{"formula": "Hf₂RuZn(110) surface", "sg": "P4/mmm, tetragonal", "case": "11.4-Å-thick slab", "xc": "HSE", "remark": "doubtful: it includes the strain energy of another functional's geometry", "E_surf [J/m^2]": 2.0}
{"formula": "Y₅Al₂Te", "sg": "I4/mcm, tetragonal", "xc": "r²SCAN", "slope of ln(magnetic moment) vs. ln(volume)": 1.13, "inverse volume compressibility [GPa]": 53.6}